First-principles data

compound, symmetry, functional, CIE 1976 lightness, CIELAB red-green coordinate a*, colour coordinate b*, colour coordinate C* (CIELAB)
CaScAu4, "P4/mmm, tetragonal", r²SCAN, 75, -7, 6, 9